Ba2AgN [No. 160] was studied in r²SCAN+rVV10 shifted to the HSE06 gap, where its refractive index at 589 nm (across c) equals 3.32 and its refractive index at 589 nm (along c) equals 4.55.

Within r²SCAN+U shifted to the HSE06 gap, NaAc3Mn2O9 [P-3m1] is found to have a refractive index at 589 nm (across c) of 2.29 and a refractive index at 589 nm (along c) of 2.28.

Within r²SCAN+rVV10 shifted to the HSE06 gap, Al2Se2IBr [No. 8] is found to have a refractive index at 589 nm (at 53° from a) of 2.09, a refractive index at 589 nm (along b) of 2.17 and a refractive index at 589 nm (at 28° from c) of 2.23.

Within r²SCAN shifted to the HSE06 gap, RbRh3S5 [No. 12] is found to have a refractive index at 589 nm (at 22° from a) of 4.00, a refractive index at 589 nm (at 12° from c) of 4.40 and a refractive index at 589 nm (along b) of 4.92.

MnSnOCl2 [No. 63] was studied in r²SCAN+U+rVV10 shifted to the HSE06 gap, where its refractive index at 589 nm (along a) equals 2.22, its refractive index at 589 nm (along b) equals 2.11 and its refractive index at 589 nm (along c) equals 2.23.

Within r²SCAN shifted to the HSE06 gap, ZnSnTeO6 [No. 163] is found to have a refractive index at 589 nm (across c) of 2.00 and a refractive index at 589 nm (along c) of 1.94.

Within r²SCAN+U shifted to the HSE06 gap, Na2U(PO4)2 [P-3] is found to have a refractive index at 589 nm (across c) of 1.62 and a refractive index at 589 nm (along c) of 1.64.

Zn2InPN4 [Pmn21] was studied in r²SCAN shifted to the HSE06 gap, where its refractive index at 589 nm (along a) equals 2.31, its refractive index at 589 nm (along b) equals 2.26 and its refractive index at 589 nm (along c) equals 2.30.

C8H18N4O4 [No. 14] was studied in r²SCAN+rVV10 shifted to the HSE06 gap, where its refractive index at 589 nm (at 6° from c) equals 1.54, its refractive index at 589 nm (nearly perpendicular to the bc plane) equals 1.64 and its refractive index at 589 nm (along b) equals 1.78.

Within r²SCAN shifted to the HSE06 gap, SrBi2O4 [I41] is found to have a refractive index at 589 nm (across c) of 2.26 and a refractive index at 589 nm (along c) of 2.20.

Cs3Rb2PuF9 [No. 164] was studied in r²SCAN shifted to the HSE06 gap, where its refractive index at 589 nm (across c) equals 1.43 and its refractive index at 589 nm (along c) equals 1.45.

Within r²SCAN+rVV10 shifted to the HSE06 gap, C8H20Cu3N2O14P4 [No. 2] is found to have a refractive index at 589 nm (nearly perpendicular to the bc plane) of 1.61, a refractive index at 589 nm (at 6° from c) of 1.67 and a refractive index at 589 nm (at 29° from b) of 1.69.

SrTeO4 [No. 13] was studied in r²SCAN shifted to the HSE06 gap, where its refractive index at 589 nm (at 26° from a) equals 1.84, its refractive index at 589 nm (along b) equals 1.86 and its refractive index at 589 nm (at 29° from c) equals 1.89.

K3Ce2YSe6 [C2/m] was studied in r²SCAN+rVV10 shifted to the HSE06 gap, where its refractive index at 589 nm (perpendicular to the ab plane) equals 2.05, its refractive index at 589 nm (along b) equals 2.17 and its refractive index at 589 nm (along a) equals 2.17.

Na2TlSbBr6 [No. 146] was studied in r²SCAN+rVV10 shifted to the HSE06 gap, where its refractive index at 589 nm (across c) equals 2.22 and its refractive index at 589 nm (along c) equals 2.21.

Within r²SCAN shifted to the HSE06 gap, RbHSeO4 [No. 19] is found to have a refractive index at 589 nm (along a) of 1.60, a refractive index at 589 nm (along b) of 1.59 and a refractive index at 589 nm (along c) of 1.61.

HfP2S6 [No. 84] was studied in r²SCAN shifted to the HSE06 gap, where its refractive index at 589 nm (across c) equals 2.48 and its refractive index at 589 nm (along c) equals 2.72.

SrNiF6 [No. 148] was studied in r²SCAN+U shifted to the HSE06 gap, where its refractive index at 589 nm (across c) equals 1.71 and its refractive index at 589 nm (along c) equals 1.72.

Within r²SCAN shifted to the HSE06 gap, NaCaF4 [No. 12] is found to have a refractive index at 589 nm (along b) of 1.40, a refractive index at 589 nm (at 50° from c) of 1.40 and a refractive index at 589 nm (at 39° from a) of 2.90.

C18H13Cl2NO3 [No. 2] was studied in r²SCAN+rVV10 shifted to the HSE06 gap, where its refractive index at 589 nm (at 35° from a) equals 1.62, its refractive index at 589 nm (at 20° from b) equals 1.96 and its refractive index at 589 nm (at 38° from c) equals 2.12.

Within r²SCAN+rVV10 shifted to the HSE06 gap, C15H14N4O [No. 2] is found to have a refractive index at 589 nm (at 46° from b) of 1.69, a refractive index at 589 nm (at 32° from c) of 1.79 and a refractive index at 589 nm (at 43° from a) of 1.96.

Sr4WN4Cl2 [No. 11] was studied in r²SCAN shifted to the HSE06 gap, where its refractive index at 589 nm (along b) equals 2.07, its refractive index at 589 nm (at 11° from a) equals 2.08 and its refractive index at 589 nm (at 19° from c) equals 2.12.

UI2Br4 [No. 2] was studied in r²SCAN+rVV10 shifted to the HSE06 gap, where its refractive index at 589 nm (at 66° from b) equals 2.64, its refractive index at 589 nm (at 31° from b) equals 2.72 and its refractive index at 589 nm (at 23° from c) equals 3.95.

Y4MnSe7 [Cm] was studied in r²SCAN+rVV10 shifted to the HSE06 gap, where its refractive index at 589 nm (nearly perpendicular to the ab plane) equals 2.90, its refractive index at 589 nm (at 9° from a) equals 3.00 and its refractive index at 589 nm (at 6° from b) equals 3.03.

CsNaAg2Po2 [No. 164] was studied in r²SCAN+rVV10 shifted to the HSE06 gap, where its refractive index at 589 nm (across c) equals 2.93 and its refractive index at 589 nm (along c) equals 2.89.

Within r²SCAN shifted to the HSE06 gap, NaSrBiO3 [No. 11] is found to have a refractive index at 589 nm (at 21° from c) of 2.12, a refractive index at 589 nm (at 26° from a) of 2.20 and a refractive index at 589 nm (along b) of 2.24.

Within r²SCAN+U+rVV10 shifted to the HSE06 gap, LiTl2TiCl6 [No. 12] is found to have a refractive index at 589 nm (at 35° from c) of 2.00, a refractive index at 589 nm (along b) of 2.02 and a refractive index at 589 nm (at 37° from a) of 2.03.

C4H9Br2NO2Pb2 [P-1] was studied in r²SCAN+rVV10 shifted to the HSE06 gap, where its refractive index at 589 nm (nearly perpendicular to the bc plane) equals 1.94, its refractive index at 589 nm (at 13° from b) equals 1.99 and its refractive index at 589 nm (at 15° from c) equals 2.04.

SiH [No. 164] was studied in r²SCAN+rVV10 shifted to the HSE06 gap, where its refractive index at 589 nm (across c) equals 2.84 and its refractive index at 589 nm (along c) equals 2.03.

W2MoSe2S4 [No. 187] was studied in r²SCAN+rVV10 shifted to the HSE06 gap, where its refractive index at 589 nm (across c) equals 4.87 and its refractive index at 589 nm (along c) equals 3.07.

C13H19ClO3 [No. 4] was studied in r²SCAN+rVV10 shifted to the HSE06 gap, where its refractive index at 589 nm (at 15° from a) equals 1.60, its refractive index at 589 nm (along b) equals 1.62 and its refractive index at 589 nm (at 17° from c) equals 1.67.

Within r²SCAN shifted to the HSE06 gap + spin-orbit coupling, PbSO4 [No. 62] is found to have a refractive index at 589 nm (along a) of 1.88, a refractive index at 589 nm (along b) of 1.89 and a refractive index at 589 nm (along c) of 1.88. Experiment gives it a refractive index of 1.88 (at 589 nm) and a refractive index of 1.88 (anglesite, at 589 nm, single value).